When trigonal Cs2LiScI6 (space group P-3m1, #164) is calculated with r²SCAN+rVV10, the cell volume V (Z = 1) is 396.9 Å³. We ran r2SCAN on Ta2B2C (space group R-3m) and found that its cell volume V (hexagonal axes) is 148.5 Å³ and its number of atoms in the cell is 15. When CaCu2Al (space group R3m) is calculated with r2SCAN, the cell volume V (hexagonal axes) is 236.8 Å³, the number of atoms in the cell is 12 and the volume per atom is 19.73 Å³. We ran MS2 on orthorhombic SnGeO4 (space group Cmmm, #65) and found that its cell volume V is 129.8 Å³, its number of formula units Z is 2 and its volume per atom is 10.82 Å³. When orthorhombic WMoSi4 (space group Cmmm, #65) is calculated with PET-MAD-S 1.6 (machine-learned potential), the cell volume V is 159.6 Å³ and the number of formula units Z is 2. We ran r2SCAN on trigonal Pd5Pt3As2Te14 (space group P-3m1, #164) and found that its cell volume V is 588.2 Å³, its number of atoms in the cell is 24 and its volume per atom is 24.51 Å³. When chalcopyrite AgFeSe2 (space group I-42d) is calculated with r²SCAN+D4, the cell volume V is 378.9 Å³ and the number of formula units Z is 4. We ran PET-OMat-S (machine-learned potential) on tetragonal HfRu2Cu (space group P4/mmm, #123) and found that its cell volume V (Z = 1) is 59.53 Å³ and its volume per atom is 14.88 Å³. We ran PBE on 6R-calcium disilicide (space group R-3m, #166) and found that its cell volume V (hexagonal axes, Z = 6) is 394.2 Å³. We ran PBEsol on monoclinic Ru4Ir3RhCo6 (space group Pm, #6) and found that its cell volume V (14 atoms) is 174.9 Å³. When tetragonal BaCdAl (space group I4/mmm, #139) is calculated with r²SCAN+SOC, the cell volume V is 377.3 Å³ and the number of formula units Z is 4. When monoclinic Na2MnSnTe4 (space group C2, #5) is calculated with r²SCAN+rVV10, the cell volume V is 519.5 Å³, the number of formula units Z is 2 and the volume per atom is 32.47 Å³. When HoAl3 (space group R-3m) is calculated with r2SCAN, the cell volume V (hexagonal axes) is 683.3 Å³, the number of formula units Z is 9 and the volume per atom is 18.98 Å³. We ran r2SCAN on trigonal ordered Hg0.25Zn0.75S0.25Te0.75 (space group P3m1, #156) and found that its cell volume V is 222.9 Å³, its number of atoms in the cell is 8 and its volume per atom is 27.86 Å³. We ran MACE-MPA-0 (machine-learned potential) on monoclinic Sc2Hf2O7 (space group C2/m, #12) and found that its cell volume V (Z = 2) is 327.0 Å³. We ran r²SCAN+rVV10 on rhombohedral ordered BSe0.5S0.5 (space group R-3m, #166) and found that its cell volume V (hexagonal axes, 24 atoms) is 359.5 Å³ and its volume per atom is 14.98 Å³. We ran r2SCAN on Ho6RuO12 (space group R-3) and found that its cell volume V (hexagonal axes) is 751.3 Å³ and its number of formula units Z is 3. When rhombohedral ordered AlP0.5As0.5 (space group R3m, #160) is calculated with PET-MAD-S 1.6 (machine-learned potential), the cell volume V (hexagonal axes, 12 atoms) is 260.4 Å³. When trigonal SnMo2S8 (space group P-3m1, #164) is calculated with rev-vdW-DF2, the cell volume V (11 atoms) is 283.5 Å³. We ran PET-OMat-S (machine-learned potential) on tetragonal Fe3Co3Zn2C2 (space group P4mm, #99) and found that its cell volume V is 105.4 Å³, its number of formula units Z is 1 and its volume per atom is 10.54 Å³. When L12 CoPt3 is calculated with r2SCAN, the cell volume V (4 atoms) is 58.00 Å³. We ran PBE on orthorhombic RuNi2Si6 (space group Immm, #71) and found that its cell volume V (18 atoms) is 250.8 Å³ and its volume per atom is 13.94 Å³. We ran r2SCAN on tetragonal Nb5Ge3 and found that its cell volume V is 533.4 Å³ and its number of formula units Z is 4. We ran r2SCAN on Sc2TaCo2 (space group Immm) and found that its cell volume V is 168.2 Å³ and its number of atoms in the cell is 10.